According to BEEF-vdW, CaPd4O8 (space group R-3m) (+1.5% biaxial strain in the (0001) plane) (remark: doubtful: the average over energy may be far from the value at the Fermi level itself, and can even change the other way) has a DOS within ~0.4 eV of EF of 0.754 states/eV per atom. At the GGA-PBEsol level, MgNi2O3 (space group Immm, orthorhombic) shows a DOS within ~0.4 eV of EF of 0.392 states/eV per atom, a spin polarisation near the Fermi level of -4.52 % and a max. atomic spin moment ms of 1.466 μB. At the GGA-PBEsol level, Sn substituting for Mo (site 2 of 3) in W3Mo3Cr2N8 (space group P3m1) (16.7% Sn) shows a DOS within ~0.4 eV of EF of 0.463 states/eV per atom. According to GGA-PBEsol, TiNb15 (space group Pm-3m, cubic) (+1.6% equibiaxial strain in (110)) has a DOS within ~0.4 eV of EF of 1.414 states/eV per atom, a ΔE vs. the undeformed cell of 3.019 meV/atom and an average of the two in-plane principal stresses (tension taken as positive) of 1.780 GPa. At the GGA-PBEsol level, a Mo_{Ti} center (site 3 of 4) in Ti4Nb3VN8 (space group Cm, monoclinic) (sublattice concentration 1/12) shows a DOS within ~0.4 eV of EF of 0.462 states/eV per atom. At the AM05 level, MgLaPtGe2 (space group I-4m2, tetragonal) shows a DOS within ~0.4 eV of EF of 0.252 states/eV per atom. At the GAM level, NiZn6 (space group Cmcm, orthorhombic) shows a DOS within ~0.4 eV of EF of 0.267 states/eV per atom. At the GGA-PBEsol level, CoRh6Ni (space group I4/mmm, tetragonal) shows a DOS within ~0.4 eV of EF of 1.516 states/eV per atom, a spin polarisation near the Fermi level of -0.83 %, an isotropic shear modulus μ (Hill approximation) of 144.1 GPa, an E_VRH of 366.8 GPa, a highest Γ-point phonon frequency of the simulation cell of 255.1 cm⁻¹ and a max. atomic spin moment ms of 1.728 μB. At the OFR2 level, Pd2Zn5 (space group P4/mbm, tetragonal) shows a DOS within ~0.4 eV of EF of 0.362 states/eV per atom. At the HSE level, an Al_{Pt} center (11-fold site) in beta-Pt2Si (x_Al = 5.56%) shows a DOS within ~0.4 eV of EF of 0.147 states/eV per atom. According to HSE, a neutral Mg-on-Sc antisite in MgScPd6 (space group P4/mmm) (32-atom cell) has a DOS within ~0.4 eV of EF of 0.579 states/eV per atom. At the HSE level, an ultrathin sheet of Hf2TaSSe5 (remark: doubtful) shows a DOS within ~0.4 eV of EF of 0.304 states/eV per atom. At the r2SCAN+D3(BJ) level, a v_{S} (q = 0) center (site 5 of 5) in TaW3S5Se3 (space group Cm, monoclinic) (24 atoms/cell) shows a DOS within ~0.4 eV of EF of 0.310 states/eV per atom. According to HSE, a v_{Te} (q = 0) center (site 1 of 2) in La4AsTe3 (space group R-3m, rhombohedral) (32 atoms/cell) has a DOS within ~0.4 eV of EF of 0.476 states/eV per atom. At the HSE12 level, a Cd_{Au} center (site 1 of 3) in Sr2MgAu4In3 (space group C222, orthorhombic) (sublattice concentration 1/12) shows a DOS within ~0.4 eV of EF of 0.384 states/eV per atom. At the GGA-PBEsol level, TaNbFe (space group Fmmm) (remark: doubtful: the average over energy may be far from the value at the Fermi level itself, and can even change the other way) shows a DOS within ~0.4 eV of EF of 1.164 states/eV per atom. At the r²SCAN level, BaPbHfNbO6 (space group P4_2/mmc, tetragonal) (remark: doubtful: the average over energy may be far from the value at the Fermi level itself, and can even change the other way) shows a DOS within ~0.4 eV of EF of 0.303 states/eV per atom. At the vdW-DF2 level, Zr8Co3Cu (space group C222) (+0.5% biaxial strain in the (010) plane) shows a DOS within ~0.4 eV of EF of 1.362 states/eV per atom, a ΔE vs. the undeformed cell of 0.192 meV/atom and an average of the two in-plane principal stresses (tension taken as positive) of 0.411 GPa. At the HSE level, an Al_{Mo} (q = 0) center in ordered W1.5Mo1.5Al (space group R32, rhombohedral) (32 atoms/cell) shows a DOS within ~0.4 eV of EF of 0.341 states/eV per atom. At the SCAN+rVV10 level, Ta4Nb2C3 (space group P3m1) shows a DOS within ~0.4 eV of EF of 0.288 states/eV per atom. At the r²SCAN level, Sr4Pt2Cu6PbAs7 (space group C2) (close pair) shows a DOS within ~0.4 eV of EF of 0.374 states/eV per atom. At the HSE level, LaCoIrGe2 (space group I-4m2, tetragonal) shows a DOS within ~0.4 eV of EF of 0.282 states/eV per atom. At the MN15-L level, Zr8AgAuIn2 (space group C2/m, monoclinic) shows a DOS within ~0.4 eV of EF of 0.901 states/eV per atom. According to AM05, Zr4AlIn (space group Amm2) has a DOS within ~0.4 eV of EF of 0.981 states/eV per atom. At the r²SCAN level, KSe4S4 (space group I-4) shows a DOS within ~0.4 eV of EF of 0.414 states/eV per atom and a highest Γ-point phonon frequency of the simulation cell of 500.9 cm⁻¹. At the r²SCAN level, HfFe2Al (space group P4/mmm, tetragonal) (P4/mmm-ordered, unlike-pair fraction 33%) shows a DOS within ~0.4 eV of EF of 0.882 states/eV per atom and a max. atomic spin moment ms of 1.557 μB. According to GGA-PBEsol, a Sr_{i} (q = 0) center in Sr2SnGe2 (space group P4/mbm, tetragonal) (30 atoms/cell) (remark: doubtful: the cell's symmetry or starting geometry may have kept it from a lower structure) has a DOS within ~0.4 eV of EF of 0.387 states/eV per atom. According to HSE, a Nb_{Pd} (q = 0) center (site 2 of 4) in Hf2NbPd9 (space group P4/mmm, tetragonal) (24 atoms/cell) has a DOS within ~0.4 eV of EF of 0.381 states/eV per atom. According to TPSS, Sr2Ca2Ru4SiGe3 (space group I4mm, tetragonal) has a DOS within ~0.4 eV of EF of 0.441 states/eV per atom. According to GGA-PBEsol, HfZrTiAlN (space group Amm2, orthorhombic) (superlattice, 1/1 stacking) has a DOS within ~0.4 eV of EF of 0.566 states/eV per atom and a highest Γ-point phonon frequency of the simulation cell of 554.2 cm⁻¹. According to vdW-DF-C09, Pt2Ag5Au5 (space group Pmmm, orthorhombic) has a DOS within ~0.4 eV of EF of 0.377 states/eV per atom. According to GGA-PBEsol, Sc2Zr2Se5S (space group Pm, monoclinic) has a DOS within ~0.4 eV of EF of 0.304 states/eV per atom, an isotropic shear modulus μ (Hill approximation) of 36.12 GPa, an E_VRH of 86.10 GPa, a highest Γ-point phonon frequency of the simulation cell of 319.9 cm⁻¹, a ΔE_mix vs. P-6c2 ScZrSe3 and P-6c2 ScZrS3 of 2.221 meV/atom and a polycrystalline Poisson's ratio ν (Hill average) of 0.192.